DFT results

| Formula | Symmetry | Case | Theory | Remark | Result |
|---|---|---|---|---|---|
| bromellite (beryllia) | - | (H_i + F_O) complex | HSE06 | shallow levels aren't counted | highest stable charge state q_max 2 e |
| Si2N2O | Cmc21 | P on Si's site next to P on Si's site | HSE06 | shallow levels aren't counted | highest stable charge state q_max 2 e |
| fluorite calcium difluoride | - | (La_Ca + La_Ca) complex | HSE06 | shallow levels aren't counted | highest stable charge state q_max 2 e |
| diamond cubic Si | Fd-3m | Ge on Si's site next to Se on Si's site | HSE06 | shallow levels aren't counted | highest stable charge state q_max 2 e; lowest stable charge state 0 e |
| monoclinic zirconium oxide | - | (V_Zr + F_O) complex | HSE06 | the host may rearrange around F_O–v_Zr(+1); F_O–v_Zr can rearrange into a lower defect; shallow levels aren't counted | highest stable charge state q_max 1 e |
| HfSiO4 | I41/amd | P on Si's site next to Y on Hf's site | HSE06 | shallow levels aren't counted | highest stable charge state q_max 1 e |
| zinc(II) oxide (ZnO) | - | (S_O + Mg_Zn) complex | HSE06 | shallow levels aren't counted | highest stable charge state q_max 2 e; lowest stable charge state 0 e |
| magnesia (MgO) | - | (Ti_Mg + Ga_Mg) complex | HSE06 | shallow levels aren't counted | highest stable charge state q_max 3 e; lowest stable charge state -1 e |
| A-lanthanum(III) oxide | - | (N_O + N_O) complex | HSE06 | the host may rearrange around N_O–N_O(+8); N_O–N_O(+8) may not be converged; a level of N_O–N_O may be missing; shallow levels aren't counted | highest stable charge state q_max 8 e |